Task: estimate the DFT-r2SCAN result for a CuRb3O2(1 0 0) slab [P21/c].
Answer: surface energy 0.32 J/m2

Q: What does DFT-PBEsol give for a BiIn3Te4(1 0 0) slab [I4/mmm] (thickness t = 6.2 Å)?
A: The surface energy is 0.21 J/m2.

Task: estimate the DFT-r2SCAN result for an InPd5P(1 1 3) slab [P4/mmm].
Answer: surface energy 1.49 J/m2

Q: What does DFT-r2SCAN give for an Ir2ScSi2(1 0 5) slab [I4/mmm]?
A: The surface energy is 1.85 J/m2.

Task: estimate the DFT-r2SCAN result for an AlGa2Mn3(1 0 0) slab [Cmmm].
Answer: surface energy 1.48 J/m2

Q: What does DFT-r2SCAN give for the (111) surface of GdPd2Ag [P4/mmm]?
A: The surface energy is 1.07 J/m2.

Q: What does r2SCAN+rVV10 give for an ordered TlSbSe0.5S1.5(1 0 1) slab [P-1] (remark: perhaps lowered by a distortion)?
A: The surface energy is 0.27 J/m2.

Q: What does DFT-r2SCAN give for the (101) surface of PdCrW2O8 [Cmmm] (remark: perhaps lowered by a distortion)?
A: The surface energy is 0.41 J/m2.

Task: estimate the DFT-r2SCAN result for a Ta2ScO6(02-21) slab [P321].
Answer: surface energy 1.22 J/m2

Q: What does DFT-r2SCAN give for a Nb5LaBa2O15(0 0 1) slab [P4/mbm]?
A: The surface energy is 1.07 J/m2.

Q: What does DFT-r2SCAN give for the (111) surface of pseudocubic Si3P4 [P-43m] (remark: may be polar)?
A: The surface energy is 0.96 J/m2.

Q: What does PET-OMAD-S (machine-learned potential) give for the (110) surface of TiIrCuAl [F-43m] (4.3 Å film)?
A: The surface energy is 1.85 J/m2.